Simulation summary

Li2Sn(OH)6 (space group P21/c) / r2SCAN / calculated E_gap 4.71 eV
Ba2HgAsP (space group Cmc21) / LDA / calculated E_gap 0.00 eV
monoclinic Se3 Sn2 Tl2 (space group C2/m, #12) / HSE06 / calculated E_gap 0.16 eV
orthorhombic Ca2 Ga2 In1 (space group Immm, #71) / HSEsol / calculated E_gap 0.00 eV